Sr2ZrNbO6 [I4/m] by MACE-MPA-0 (machine-learned potential) -> cell volume V (Z = 2) 279.1 Å³
monoclinic Sc₄ZrO [#15] by GGA-PBEsol -> cell volume V 458.9 Å³, number of formula units Z 4